First-principles data

[revTPSS] LiBrF2 (space group R-3m): theoretical E_gap = 1.19 eV
[r²SCAN] Ti4N3 (space group I4/mmm), at 10 GPa: mean atomic volume = 10.4 Å3/atom
[HISS] Ba₃GeN (space group Pm3̄m): near-Fermi-level density of states (DOS, window half-width ≈ 0.2 eV) = 1.225 states/eV per atom
[r2SCAN+rVV10] Br₉Cs₃Sc₂ (space group P6₃/mmc): electric field gradient V_zz at Sc = 0.66 ×10²¹ V/m², Sc-site field-gradient asymmetry parameter = 0.00, abs(C_Q) for Sc = 3.50 MHz, highest-frequency Sc NQR line = 0.750 MHz